tetragonal CsO₂; r²SCAN; basal-plane ρλ: 23.64 10⁻¹⁶ Ω m²; c-axis resistivity scaling figure of merit (ρ_0λ): 8.165 10⁻¹⁶ Ω m²
L12 Ni₃Ge (space group Pm-3m, #221), Ba at infinite dilution; r²SCAN (remark: it replaces Ge; with a chemical potential of -0.98 eV for the replaced atom); heat of solution ΔH_sol from the pure element: 4.14 eV
C₂₂H₃₀MgN₄O₁₂ (space group P-1, #2); r2SCAN+rVV10; distance to the convex hull: 122 meV per atom; E_coh per atom: 4.82 eV per atom; calculated density: 1.53 g/cm3
CoGa₂VTe₆ (space group P2/m, #10); r2SCAN+rVV10; calculated density: 6.40 g/cm3; energy relative to competing phases: 90 meV per atom; E_coh per atom: 3.40 eV per atom; DOS at the Fermi level: 0.13 per eV per atom